Crystal, Space group, Case, Method, Remark, Result
YSe3O9, Cc, -, r2SCAN meta-GGA, -, VB effective density of states at room temperature 5.2e+20 cm⁻³; energy offset ΔE to the next same-spin valence band 0.00 eV; E_VBM − E_VBM(opposite spin) 0.21 eV
Ni2InSn, Pmm2, -, r2SCAN meta-GGA, -, elastic stiffness C11 218 GPa; elastic stiffness C12 66.6 GPa; elastic stiffness C13 67.0 GPa; elastic stiffness C22 199 GPa; elastic stiffness C23 113 GPa; elastic stiffness C33 198 GPa
Ti2PS2, R-3m, -, r²SCAN+rVV10, -, K0 56 GPa
CuHg2InS4, Pmn21, -, r2SCAN meta-GGA, -, energy cost of the most favourable interchange of two atoms of different species 0.18 eV
Mg4SSe2Te, C2, -, PET-OMat-S (machine-learned potential), -, volume per atom 27.6 Å^3/atom
LaHfGe, P4/nmm, -, HSE06 hybrid DFT, -, wavenumber of the lowest-lying optical phonon at the Brillouin zone centre (negative if imaginary) 86.22 cm⁻¹
(001)-oriented FeCo2Al8 surface, Immm, 5.3 Å thick film, r2SCAN meta-GGA, not the ground state; doubtful, average DOS within approximately ±0.2 eV of the Fermi level 0.499 states/eV per atom; degree of spin polarisation around EF 0.72 %; highest spin moment of any atom 1.705 μ_B
TiV2C, Cmcm, "(021) surface, ending in Ti over V", r2SCAN meta-GGA, -, electron work function 4.17 eV
(101)-oriented Dy2Se2S surface, Pnma, -, r²SCAN+rVV10, -, surface energy σ 0.48 J/m²
YMoN3, P21/m, -, r²SCAN + spin-orbit coupling, -, undoped Seebeck coefficient α at 900 K (scattering rate ∝ DOS) -554 uV/K
TlInPaCl6, P-31c, -, r²SCAN+rVV10 shifted to the HSE06 gap, -, "ordinary-ray index of refraction at a wavelength of 589 nm 1.83; n (E ∥ c, λ = 589 nm) 1.77"
cesium hexaiodotitanate, Fm-3m, hydrogen interstitial, the study of a defect in HSE06 (with r²SCAN's lattice and size correction), -, "HSE06 donor charge transition level below the conduction band minimum 1.07 eV; depth of the deepest CTL from the closest band edge (HSE06 hybrid functional) 0.83 eV; formation energy of interstitial H⁺ at the valence band maximum (HSE06, relative to H2 gas) 0.42 eV"
LiSr2InB4O10, P21/c, -, r²SCANh, -, heat of formation -2.74 eV atom⁻¹
BiCuO2, C2/m, "(111) surface, ending in O over O and Bi2Cu2", r2SCAN meta-GGA, -, surface energy σ 0.22 J/m²
LaCuZnSi2, I-4m2, -, r2SCAN meta-GGA, -, bare Drude plasma energy 3.71 eV; smallest eigenvalue of the unscreened plasma frequency tensor 3.26 eV; lowest plasmon frequency 14.86 eV; fraction of incident sunlight absorbed by an opaque specimen 46 %; daylight transmittance of a 10 nm film 21 %; width of the hyperbolic region 0.00 eV
BaYAgS3, C2/m, -, HSE06 hybrid DFT, -, calculated direct gap Eg^dir 1.87 eV; calculated SOC-corrected band gap 1.82 eV
MgZn4S3Te2, R3m, -, HSE06 hybrid DFT, -, heat of formation -0.82 eV atom⁻¹
"AlxGa1−xAs (x = 0.5)/AlxGa1−xAs (x = 0.9375) heterojunction, coherently strained to (001)-oriented GaAs", -, -, HSE06 + spin-orbit coupling, -, conduction band discontinuity ΔEc (positive if higher in Al0.9375Ga0.0625As) -0.242 eV; valence band discontinuity ΔEv (positive if higher in Al0.5Ga0.5As) 0.254 eV; calculated Eg(Al0.5Ga0.5As) 1.956 eV; calculated Eg(Al0.9375Ga0.0625As) 1.968 eV
CaCo3V4O12, P1, -, r²SCAN+U, -, density of states effective mass for electrons 5.1 mₑ; effective density of states in the conduction band at room temperature 2.9e+20 cm⁻³; energy of the next same-spin conduction band above the lowest conduction band 0.03 eV; effective mass of holes 6.5 mₑ; hole density-of-states effective mass 8.8 mₑ; VB effective density of states at room temperature 6.6e+20 cm⁻³
Ba5Al5Sn, P-6m2, -, r2SCAN meta-GGA, -, "Drude plasma frequency 2.27 eV; root-mean-square Fermi velocity 4.85 ×10⁵ m/s; bulk resistivity × electron mean free path 51.1 ×10⁻¹⁶ Ω m²; min. plasma freq. 2.04 eV; ωp,max 2.38 eV; product of bulk resistivity and mean free path (ρ0λ) along the optimal axis 47.9 ×10⁻¹⁶ Ω m²"
RbNbB2O6, Pmn21, -, r2SCAN meta-GGA, -, heat of formation -2.70 eV atom⁻¹
Ti11Au4Zn9, Cmmm, -, r2SCAN meta-GGA, -, magnetic moment 0.07 μB per atom
Ge31Si19Te19S31 glass, -, -, r²SCAN with HSE06's shift, a learned potential made the glass, index of refraction at 1550 nm 3.073
SrPtAs, I41md, "K substituting for Sr, 1 in 10", r2SCAN meta-GGA, -, energy of substitution 2.14 eV
Mg2TiIr5B2, P4/mbm, -, r²SCAN + spin-orbit coupling, "The undoped crystal's own electrons and holes change the coefficient by 10 μV/K or more up to 10²¹ per cm³ at 300 K, up to 10²¹ at 600 K and up to 10²¹ at 900 K, and the second set's often at heavier doping and lower temperature too. Those values hang on the overlap, and on giving electrons and holes the same relaxation time. r2SCAN can close a real gap", intrinsic a-axis conductivity normalised by the relaxation time τ at room temperature 120 ×10¹⁸ per Ω m s; intrinsic a-axis conductivity normalised by the relaxation time τ at 600 K 120 ×10¹⁸ per Ω m s; intrinsic a-axis conductivity normalised by the relaxation time τ at 900 K 120 ×10¹⁸ per Ω m s; intrinsic electrical conductivity in the c direction divided by the relaxation time at room temperature 360 ×10¹⁸ per Ω m s; intrinsic electrical conductivity in the c direction divided by the relaxation time at 600 K 360 ×10¹⁸ per Ω m s; intrinsic electrical conductivity in the c direction divided by the relaxation time at 900 K 360 ×10¹⁸ per Ω m s
Mg30ZnMnO32, P4/mmm, -, HSE06 hybrid DFT, -, max. abs. magnetic moment per Mn atom (within atomic spheres) 4.19 μ_B
Hg0.633Ru0.367S, F-43m, random alloy, r²SCAN+rVV10, "The cell didn't keep the structure that is given, since its atoms moved up to 1.6 Å from their sites, so its values are those of a distorted form", average Hg–S bond length 2.64 Å; average Ru–S bond length 2.27 Å
CrV3Se6, P-1, -, r2SCAN meta-GGA, -, volume per atom 20.4 Å^3/atom
YAl, Cmcm, -, r2SCAN meta-GGA, the magnetic order is undecided, maximum atomic magnetic moment μ_max 0.15 μ_B; magnetization 0.09 T; spin polarization ratio at the Fermi energy (absolute value) 21 %
BaSrIrO4, I4mm, -, r2SCAN meta-GGA, -, average Bader charge of Ba 1.54 e; average Bader charge of Sr 1.61 e; average Bader charge of Ir 1.73 e; average Bader charge of O -1.22 e
K3NpCl7, Cm, -, r²SCAN+U, -, hull distance 29 meV/atom; D_calc 2.81 g/cm^3
GdZr2Pd2, I4/mmm, -, PET-OMat-S (machine-learned potential), -, Voigt–Reuss–Hill shear modulus 31.98 GPa; Hill-averaged Young's modulus 86.51 GPa; second-order elastic constant C11 150.1 GPa; second-order elastic constant C12 65.80 GPa; second-order elastic constant C13 76.75 GPa; second-order elastic constant C33 141.1 GPa